Q: What does r²SCAN+U give for Mg₁₄CrVO₁₆ [Pmmm]?
A: The average Bader charge of Mg is 1.74 e, the average Bader charge of Cr is 1.43 e, the average Bader charge of V is 1.45 e and the average Bader charge of O is -1.71 e.

Task: estimate the r²SCAN result for NdNi9In2 [P4/mbm].
Answer: average Bader charge of Nd 1.54 e, average Bader charge of Ni -0.26 e and average Bader charge of In 0.40 e